| formula | space group | system | theory | result |
|---|---|---|---|---|
| Y3MnIn3Ge2 | P-62m | - | r2SCAN + SOC | magnetocrystalline anisotropy energy per unit volume 0.32 MJ/m³; magnetocrystalline energy 0.41 meV per magnetic atom |
| CsAlTe2 | Immm | at 2 GPa | AM05 | computed minimum direct energy gap 1.931 eV |
| Mn2Ir | Pnma, no. 62 | - | r²SCAN | resistivity × MFP, worst axis 26.7 ×10⁻¹⁶ Ω m² |
| YMgGe | Pnma | - | r²SCAN | logarithmic volume derivative of the magnetic moment -0.21; modulus of hydrostatic compression 70.5 GPa |
| YRh2Sn | P63/mmc, no. 194 | neutral antisite Rh on the Y sublattice, 32-atom cell, from the pure elements | PET-OMAD-S (machine-learned potential) | formation enthalpy 3.01 eV |
| Ba2TbReO6 | Fm-3m, no. 225 | - | r²SCAN | unscreened Drude plasma frequency ħω_p 1.73 eV; lowest plasmon excitation energy 0.93 eV; width Δ(ħω) of the transparency band above the plasmon 0.28 eV; percentage of solar radiation absorbed by an opaque slab 77 %; visible light transmittance of a 10 nm film 97 %; average interband contribution to Im(ε) in the 800–2500 nm range 2.6 |
| ScZrBi | - | (001) slab, about 8 Å thick (on the ordered crystal's own axes), with Hf for the outermost Sc | GGA-PBEsol | average nearest-neighbor distance 3.004 Å; thickness t measured between outermost atomic centres 5.167 Å; distance from a substituted site to the nearest host atom in the film 3.013 Å |
| Li2FeV(PO4)2(OH)2 | P-1, no. 2 | - | r2SCAN+U | electron DOS mass mde 14 m₀; CB effective density of states at 300 K 1.4e+21 cm^-3; separation between the lowest conduction band and the next one of the same spin 0.01 eV; hole eff. mass 6.6 m₀; effective hole mass for density of states calculations 7.5 m₀; hole effective density of states (Nv) at 300 K 5.1e+20 cm^-3 |
| ZrCrIn5 | P4/mmm, no. 123 | - | r2SCAN + SOC | magnetocrystalline anisotropy energy per unit volume 0.17 MJ/m³; magnetocrystalline energy 0.17 meV per magnetic atom |
| CaNi4O8 | R-3m | - | r2SCAN+DMFT at 600 K | DMFT magnetic-ion character of the band-edge states (lesser of the two edge values, 0 if there is no gap or a broad band defines it) 0.00 % |
| Po2Bi2S | - | ultrathin sheet, two layers, parallel, Po over S | PBEsol+D3 | interlayer binding energy Eb of the two sheets 0.556 J m⁻² |
| AlPSe2S2 | P222, no. 16 | - | r2SCAN+rVV10 | C11 66.8 GPa; C12 -0.4 GPa; C13 9.3 GPa; C22 50.8 GPa; C23 5.3 GPa; C33 11.0 GPa |